DFT results

double perovskite Cs2NaHoCl6 | r²SCAN+rVV10 | constant-volume heat capacity (Cv, 50 K) 125 J/(mol K) | constant-volume heat capacity (Cv, 100 K) 188 J/(mol K) | constant-volume heat capacity (Cv, 200 K) 228 J/(mol K) | constant-volume heat capacity (Cv, 298 K) 239 J/(mol K) | constant-volume heat capacity (Cv, 600 K) 247 J/(mol K) | constant-volume heat capacity (Cv, 1000 K) 248 J/(mol K)
Ni2Te3 (R-3c, #167) | r²SCAN | hull distance 56 meV atom⁻¹ | cohesion energy 3.39 eV atom⁻¹ | density of states at the Fermi level 0.56 per eV per atom | unrenormalized Sommerfeld coefficient γ_0 6.60 mJ/(mol K²) | ρ_calc 7.70 g cm⁻³ | formation energy per atom including spin-orbit coupling -0.161 eV atom⁻¹; vs experiment: NiTe1.5 (alloy): density = 7.87 g/cm³ (powder, X-ray density)
B11 ZrAg (P4/nmm) | r²SCAN | hull distance 0.0 meV atom⁻¹ | cohesion energy 4.40 eV atom⁻¹ | density of states at the Fermi level 0.55 per eV per atom | unrenormalized Sommerfeld coefficient γ_0 2.58 mJ/(mol K²) | ρ_calc 8.26 g cm⁻³
Cs2Cd2InAlTe6 (C2/c, #15), temperature: 300 | self-consistent phonons (a learned potential corrected by r²SCAN, on DFT's structure as the potential relaxed it when warm) | lowest static phonon frequency in the supercell at room temperature (SCPH, r2SCAN-corrected potential) 14 1/cm | static ω of the softest cell-doubling phonon (T = 300 K, SCPH, r²SCAN-corrected ML potential) 19 1/cm | static frequency of the lowest Γ-point optical phonon at room temperature from SCPH with an r2SCAN-corrected potential 14 1/cm | anharmonicity score σ^A with quantum zero-point fluctuations at room temperature from SCPH using an r2SCAN-corrected machine-learned potential 0.25 | vibrational free energy F_vib at room temperature (SCPH, r²SCAN-corrected ML potential) -72.2 meV atom⁻¹ | S_vib (300 K, SCPH, r2SCAN-corrected MLIP) 586 J/(mol K)